Simulation summary

DFT-r2SCAN run on HgZnSe2 (P3m1, No. 156) finished: arithmetic mean of the Voigt and Reuss shear moduli = 19.17 GPa, polycrystalline Young's modulus (Hill) = 51.51 GPa, second-order elastic constant C11 = 76.83 GPa, second-order elastic constant C12 = 42.34 GPa, second-order elastic constant C13 = 37.99 GPa
PBEsol on HSE06 bands + SOC run on B3As2Bi (P3m1, No. 156) finished: electron mobility averaged over all directions at room temperature = 564.7 cm2/V·s, ab-plane electron mobility μe at room temperature = 581.3 cm2/V·s, c-axis electron mobility at room temperature = 531.7 cm2/V·s, one-third of the trace of the hole mobility tensor at room temperature = 1771 cm2/V·s, mobility of holes parallel to the basal plane at room temperature = 2352 cm2/V·s, hole drift mobility μp (∥ c, T = 300 K) = 609.5 cm2/V·s
r2SCAN, for the best-conducting or the mean polarisation run on CaCu3Zn2 (Cccm, No. 66) finished: Epl of the lowest plasmon mode (best-conducting or average polarization) = 12.18 eV
r2SCAN+rVV10 run on ferric oxyhydroxide (Pca21, No. 29) finished: net magnetic moment μ = 0.0 μB per atom
DFT-PBEsol run on hexagonal niobium diboride finished: second-order elastic constant C13 = 196.2 GPa, second-order elastic constant C33 = 463.4 GPa, second-order elastic constant C44 = 240.0 GPa, Poisson's ratio (Voigt–Reuss–Hill average) = 0.208, longitudinal sound velocity vl (polycrystalline) = 9.249 km/s, polycrystalline transverse sound velocity = 5.618 km/s
DFT-PBE run on U4Pd7Ga6 (Im-3m) finished: mass per unit volume = 10.93 g/cm^3, E_hull (compound itself excluded from the hull) = 136 meV/atom, crystal binding energy relative to isolated atoms = 4.29 eV/atom, DOS at EF = 1.78 per eV per atom
PET-OMAD-S (machine-learned potential) run on InB2N3 (P3m1, No. 156) finished: B0 = 224 GPa
DFT-r2SCAN run on ZrOsP (Pnma, No. 62) finished: net magnetic moment μ = 0.0 μB per atom